alpha-Cu2As2O7
functional: DFT-r2SCAN
electric field gradient Vzz at Cu: -16.6 ×10²¹ V/m²
η of the EFG at Cu: 0.43
magnitude of CQ(Cu): 88.2 MHz
highest pure quadrupole resonance frequency of copper: 45.4 MHz
electric field gradient Vzz at As: 11.9 ×10²¹ V/m²
η of the EFG at As: 0.38

CaCoO3 (space group C2/c)
functional: r2SCAN+U
electric field gradient Vzz at Ca: 1.94 ×10²¹ V/m²
η of the EFG at Ca: 0.59
magnitude of CQ(Ca): 1.92 MHz
highest pure quadrupole resonance frequency of calcium: 0.396 MHz
electric field gradient Vzz at Co: 10.0 ×10²¹ V/m²
η of the EFG at Co: 0.08

Zr3TiSn2 (space group Ibam)
functional: DFT-r2SCAN
electric field gradient Vzz at Ti: 0.58 ×10²¹ V/m²
η of the EFG at Ti: 0.18
magnitude of CQ(Ti): 3.48 MHz
highest pure quadrupole resonance frequency of titanium: 0.743 MHz
electric field gradient Vzz at Sn: -3.70 ×10²¹ V/m²
η of the EFG at Sn: 0.24

CoRuAsO6 (space group P-31c)
functional: r2SCAN+U
electric field gradient Vzz at O: -9.11 ×10²¹ V/m²
η of the EFG at O: 0.56
magnitude of CQ(O): 5.64 MHz
highest pure quadrupole resonance frequency of oxygen: 1.60 MHz